First-principles data

Mn3WO6 (manganese tungsten oxide) in R-3, No. 148 by r2SCAN => cell volume V (hexagonal axes, 60 atoms) 702.0 Å³
PbSiO4 in I-4m2, No. 119 by PBEsol => cell volume V (Z = 2) 146.4 Å³
HfBaN2O8 in P-3, No. 147 by PBEsol => cell volume V 146.0 Å³, number of atoms in the cell 12
CaLa3In4 in I4mm by PET-OMat-S (machine-learned potential) => cell volume V 486.6 Å³, number of atoms in the cell 16